First-principles data

Ni₂HfSi₂ (space group I4/mmm, tetragonal)
functional: r2SCAN meta-GGA
superconducting critical temperature Tc at μ* = 0.10: 0.10 K
superconducting critical temperature Tc at μ* = 0.16: 0.00 K

Au₂Y₃ (space group P4/mbm, tetragonal)
functional: PBEsol with spin–orbit coupling
superconducting critical temperature Tc at μ* = 0.10: 0.54 K
superconducting critical temperature Tc at μ* = 0.16: 0.11 K

AuPtPdTi (space group I-4m2, tetragonal)
functional: r2SCAN meta-GGA
superconducting critical temperature Tc at μ* = 0.10: 0.00 K
superconducting critical temperature Tc at μ* = 0.16: 0.00 K

HfScB₄ (space group P6/mmm, hexagonal)
functional: PBEsol with spin–orbit coupling
superconducting critical temperature Tc at μ* = 0.10: 0.00 K
superconducting critical temperature Tc at μ* = 0.16: 0.00 K

V5SiB2 (space group I4/mcm)
functional: r2SCAN meta-GGA
superconducting critical temperature Tc at μ* = 0.10: 0.00 K
superconducting critical temperature Tc at μ* = 0.16: 0.00 K

AlCu (space group Pnma, orthorhombic)
functional: r2SCAN meta-GGA
superconducting critical temperature Tc at μ* = 0.10: 0.00 K
superconducting critical temperature Tc at μ* = 0.16: 0.00 K

Zn₂Rh₃MgY₃ (space group Amm2, orthorhombic)
functional: r2SCAN meta-GGA
superconducting critical temperature Tc at μ* = 0.10: 0.29 K
superconducting critical temperature Tc at μ* = 0.16: 0.00 K

YB (space group R-3m, rhombohedral)
functional: r2SCAN meta-GGA
superconducting critical temperature Tc at μ* = 0.10: 5.9 K
superconducting critical temperature Tc at μ* = 0.16: 2.8 K

RhMg₂ (space group I4/mmm, tetragonal)
functional: r2SCAN meta-GGA
superconducting critical temperature Tc at μ* = 0.10: 0.00 K
superconducting critical temperature Tc at μ* = 0.16: 0.00 K

CrB-type VB (space group Cmcm)
functional: r2SCAN meta-GGA
superconducting critical temperature Tc at μ* = 0.10: 0.00 K
superconducting critical temperature Tc at μ* = 0.16: 0.00 K

Lu5In3O (space group I4/mcm)
functional: r2SCAN meta-GGA
superconducting critical temperature Tc at μ* = 0.10: 0.00 K
superconducting critical temperature Tc at μ* = 0.16: 0.00 K

Rh₇Mg₄As₆ (space group Im-3m, cubic)
functional: r2SCAN meta-GGA
superconducting critical temperature Tc at μ* = 0.10: 0.22 K
superconducting critical temperature Tc at μ* = 0.16: 0.00 K